Calculated properties

HSE06 hybrid DFT gives AuV (P2/m, no. 10) a ΔH_f of 0.06 eV per atom.

As measured, CrCl2 (Pnnm) has a formation enthalpy of -395.4 kJ/mol (orthorhombic, 298 K). r²SCAN+D4 predicts that chromium(II) chloride (Pnnm, no. 58) has a ΔH_f of -1.46 eV per atom.

r2SCAN meta-GGA gives iron diboride (P6/mmm, no. 191) a ΔH_f of -0.02 eV per atom.

r²SCAN+U predicts that TaCrPdO₆ (P4₂nm, no. 102) has a ΔH_f of -2.09 eV per atom.

r2SCAN meta-GGA predicts that BiGaRbH (P3m1, no. 156) has a ΔH_f of -0.34 eV per atom.

r²SCAN+rVV10 gives PuCsCl₆ (P3̄1c, no. 163) a ΔH_f of -1.96 eV per atom.

DFT-LDA predicts that AuLiGe₂ (P6̄m2, no. 187) has a ΔH_f of 0.57 eV per atom.

r2SCAN meta-GGA gives CuZn2Te2I (P3m1) a ΔH_f of -0.43 eV per atom.

r2SCAN meta-GGA gives Zn₄PdIr (C2/m, no. 12) a ΔH_f of -0.32 eV per atom.

GGA-PBEsol predicts that BaSbH (R3m) has a ΔH_f of -0.62 eV per atom.

GGA-PBEsol gives FeMnNi₂ (Pmma, no. 51) (2/2 SL) (remark: not the ground state) a ΔH_f of 0.00 eV per atom.

r2SCAN meta-GGA predicts that ZrGa₁₂In₈La₁₁O₄₈ (F222, no. 22) has a ΔH_f of -2.68 eV per atom.

r2SCAN meta-GGA predicts that TiMn₂S₄ (Imma, no. 74) has a ΔH_f of -1.25 eV per atom.

PBEsol+D3 gives Sr₆AsP₃ (Cm, no. 8) (remark: doubtful: it includes the strain energy of another functional's geometry) a ΔH_f of -1.11 eV per atom.

r2SCAN meta-GGA predicts that Cr₂LaB₆ (Immm, no. 71) has a ΔH_f of -0.51 eV per atom.

r2SCAN meta-GGA gives Sn₂Ag₃Mg₂ (Immm, no. 71) a ΔH_f of -0.05 eV per atom.